First-principles data

Within HSE, NbTiB4 (space group P6/mmm) (with the lattice vectors of ZrTiB4) is found to have a density of states within about 0.2 eV of the Fermi level of 0.227 states/eV per atom.